MgZnO2 in P4/mmm; PET-OMAD-S (machine-learned potential); volume of the conventional unit cell (4 atoms): 38.20 Å³